When orthorhombic Hf2Zr3SiCN3 (#44) is calculated with PET-MAD-S 1.6 (machine-learned potential), the cell volume V is 271.8 Å³ and the number of formula units Z is 2. When B19 NbPt is calculated with DFT-LDA, the volume of the conventional unit cell is 63.27 Å³, the number of formula units Z is 2 and the volume per atom is 15.82 Å³. When monoclinic Mn2Hf3S8 (#12) is calculated with DFT (PBEsol) (remark: doubtful: two programs disagree under PBEsol), the volume of the conventional unit cell is 525.4 Å³ and the number of formula units Z is 2. We ran sX-LDA on rhombohedral BiAsSe3 (#160) and found that its volume of the conventional unit cell (hexagonal axes) is 369.4 Å³ and its number of formula units Z is 3. When tetragonal La2Ni3PtSi3Ge (#115) is calculated with hybrid DFT (HSE06), the cell volume is 166.7 Å³ and the number of atoms in the cell is 10. When orthorhombic ErLa15Ni13 (#38) is calculated with DFT (PBE), the unit-cell volume (Z = 2) is 1336 Å³ and the volume per atom is 23.04 Å³. We ran DFT (PBEsol) on zinc-blende CdTe and found that its unit cell volume (Z = 4) is 273.7 Å³. When rhombohedral HfTaO4 (#166) is calculated with DFT (PBE), the conventional cell volume (hexagonal axes, Z = 3) is 192.3 Å³ and the volume per atom is 10.69 Å³. We ran DFT (PBE) on W2CoNiSi8 (P2/m) and found that its volume of the unit cell (12 atoms) is 173.9 Å³. We ran DFT (PBE) on LaZnGeH (P4/nmm) and found that its cell volume is 139.3 Å³ and its number of formula units Z is 2. When (H3O)4(SO4)2·9H2O (Cm) is calculated with r2SCAN+rVV10, the conventional cell volume (106 atoms) is 875.6 Å³ and the volume per atom is 8.260 Å³. We ran DFT (r2SCAN) on orthorhombic Zn3As2 (#65) and found that its unit cell volume (20 atoms) is 404.4 Å³. We ran DFT (r2SCAN) on Mg3AgZn2 (P4/mmm) and found that its volume of the conventional unit cell (6 atoms) is 105.4 Å³ and its volume per atom is 17.56 Å³. When EuHg3 (P63/mmc) is calculated with DFT (r2SCAN), the unit cell volume (8 atoms) is 207.6 Å³ and the volume per atom is 25.95 Å³. When trigonal InGa3Sb3As (#156) is calculated with PET-OMAD-S (machine-learned potential), the volume of the conventional unit cell is 228.0 Å³ and the number of formula units Z is 1. We ran DFT (r2SCAN) on orthorhombic Mn2FeGe2 (#62) and found that its cell volume V is 292.2 Å³, its number of atoms in the cell is 20 and its volume per atom is 14.61 Å³. We ran DFT (PBE) on tetragonal SnSiGe2 (#115) and found that its conventional cell volume is 102.6 Å³ and its number of formula units Z is 1. We ran DFT (PBE) on tetragonal Li2SO4 (#122) and found that its unit cell volume is 307.2 Å³, its number of formula units Z is 4 and its volume per atom is 10.97 Å³. We ran optB86b-vdW on tetragonal Ca2BrF2 (#129) and found that its volume of the conventional unit cell is 204.2 Å³ and its number of formula units Z is 2. We ran PBEsol+D3(BJ) on orthorhombic LiBiCl2Br2 (#65) and found that its cell volume V is 329.8 Å³, its number of atoms in the cell is 12 and its volume per atom is 27.48 Å³. We ran DFT (PBE) on rhombohedral perovskite BiAlO3 and found that its unit cell volume (hexagonal axes, 30 atoms) is 343.5 Å³. We ran DFT (PBEsol) on RbICl (P-1) and found that its unit cell volume (Z = 2) is 239.0 Å³. We ran DFT (PBEsol) on cubic HfCuZn2 (#216) and found that its conventional cell volume (16 atoms) is 235.0 Å³. When orthorhombic ZnHgSeTe (#25) is calculated with PET-OMat-S (machine-learned potential), the unit-cell volume (4 atoms) is 120.1 Å³. When triclinic CaP3 (#2) is calculated with DFT (r2SCAN), the unit-cell volume is 162.2 Å³ and the number of atoms in the cell is 8. We ran MACE-MPA-0 (machine-learned potential) on CaSrZr2O6 (Pmm2) and found that its unit cell volume is 149.0 Å³ and its number of formula units Z is 1. We ran r2SCAN+rVV10 on orthorhombic PbPtSe3 (#63) and found that its volume of the unit cell (Z = 4) is 461.0 Å³. We ran r2SCAN+D3(BJ) on AlB5N3P3 (P3m1) and found that its unit cell volume (12 atoms) is 114.6 Å³. When tetragonal LaTaO4 (#141) is calculated with DFT (PBEsol), the cell volume is 390.3 Å³ and the number of atoms in the cell is 24. When tetragonal BiOS (#139) is calculated with r2SCAN+rVV10, the conventional cell volume (12 atoms) is 223.4 Å³. When monoclinic Rb4La4Ta7TcO28 (#8) is calculated with r2SCANh, the cell volume V (Z = 2) is 1335 Å³. When AgZn3InS5 (P1) is calculated with MACE-MPA-0 (machine-learned potential), the conventional cell volume is 443.9 Å³ and the number of formula units Z is 2.